Calculated properties

r2SCAN meta-GGA run on orthorhombic SrIrAs2 in Cmcm finished: elastic tensor component C44 = 22.4 GPa, elastic tensor component C55 = 34.7 GPa, elastic tensor component C66 = 40.7 GPa
r2SCAN meta-GGA run on InTaF6 in P1 (remark: signs depend on the cell's orientation) finished: frequency-doubling coefficient d22 = -0.23 pm/V, frequency-doubling coefficient d33 = 0.23 pm/V, frequency-doubling coefficient d31 = -0.08 pm/V, frequency-doubling coefficient d16 = 0.07 pm/V, frequency-doubling coefficient d32 = -0.07 pm/V, frequency-doubling coefficient d12 = 0.06 pm/V
SevenNet-l3i5 (machine-learned potential) run on Cu6AuSn in P-6m2 (remark: without LO-TO splitting) finished: highest Γ-point phonon frequency = 217 cm-1
r2SCAN+rVV10 run on monoclinic Rb2CdPH in P21/m finished: H quadrupolar coupling magnitude = 0.029 MHz, position of the highest-frequency peak in the hydrogen NQR spectrum = 0.023 MHz
r2SCAN meta-GGA run on rhombohedral YFeO3 in R3c finished: crystal density = 5.51 g cm⁻³, E_hull (compound itself excluded from the hull) = 47 meV per atom, energy of cohesion = 6.23 eV per atom [measured: YFeO3 (perovskite, Pnma): density = 5.667 g/cm³ (from unit-cell volume)]
r2SCAN meta-GGA run on cubic LiCa3SiS3 in I-43m finished: crystal density = 2.36 g cm⁻³, E_hull (compound itself excluded from the hull) = 81 meV per atom, energy of cohesion = 4.49 eV per atom
r2SCAN meta-GGA run on CaSc3Rh4 in R-3m, (0001) surface, ending in Rh over Sc and Rh finished: vacuum work function = 4.12 eV
r2SCAN meta-GGA run on Mg2Cu3In in P63/mmc finished: Drude plasma energy ħΩ_p = 5.32 eV, root-mean-square Fermi velocity = 8.58 ×10⁵ m/s, bulk resistivity × electron mean free path = 15.8 ×10⁻¹⁶ Ω m², minimum plasma energy ħω_p = 5.02 eV, maximum plasma frequency = 5.88 eV, ρλ product along the best axis = 12.6 ×10⁻¹⁶ Ω m²
r2SCAN+rVV10 shifted to the HSE06 gap run on triclinic C14H28Cu2O20 in P-1 finished: photon energy at which the direct absorption coefficient reaches 1 μm⁻¹ = 3.41 eV, computed energy difference ΔE (absorption onset minus band gap) = 0.10 eV, photon energy at which the direct absorption coefficient reaches 10 μm⁻¹ = 4.65 eV, absorption coefficient at 589 nm from direct transitions = 0.00 per μm, ideal PCE at 0.5 μm absorber thickness (direct transitions only) = 1.0 %
r2SCAN meta-GGA run on cubic PtInSb in F-43m finished: Pt 5d contribution to N(EF) in states per eV per Pt atom = 0.22, In 5s contribution to N(EF) in states per eV per In atom = 0.17, In 5p contribution to N(EF) in states per eV per In atom = 0.13, Sb 5s contribution to N(EF) in states per eV per Sb atom = 0.067, Sb 5p contribution to N(EF) in states per eV per Sb atom = 0.26
r2SCAN meta-GGA run on tetragonal La2Ni3InSi4 in P-4m2 finished: resistivity × MFP, worst axis = 51.0 ×10⁻¹⁶ Ω m²
r2SCAN with spin–orbit coupling run on orthorhombic CdZnO2 in Pmn21, free holes (remark: The undoped crystal's own electrons and holes change the coefficient by 10 μV/K or more up to 10¹⁹ per cm³ at 600 K and up to 10²⁰ at 900 K, and the second set's often at heavier doping and lower temperature too. Those values, of which some even have their sign reversed, hang on the gap, and on giving electrons and holes the same relaxation time. r2SCAN usually makes a gap too narrow. HSE06 gives these bands a gap of 1.47 eV) finished: thermopower S with 1e+18 carriers/cm³ at 300 K = 637 μV K⁻¹, thermopower S with 1e+19 carriers/cm³ at 300 K = 442 μV K⁻¹, thermopower S with 1e+20 carriers/cm³ at 300 K = 258 μV K⁻¹, thermopower S with 1e+21 carriers/cm³ at 300 K = 108 μV K⁻¹